With DFT (r2SCAN), we obtain for Rh2Pd3Pt3 (space group #71) an energy above the hull (EAH) of 19 meV/atom, an E_coh per atom of 5.04 eV per atom, a total DOS at the Fermi energy of 1.05 per eV per atom, a band value of the electronic specific heat coefficient of 19.84 mJ/(mol K²), a density ρ of 15.52 g/cm^3 and a formation energy per atom including spin-orbit coupling of -0.015 eV per atom.